Calculated properties

Ir3RhAl4 in P2/m by GGA-PBEsol -> volume per atom 13.7 Å3/atom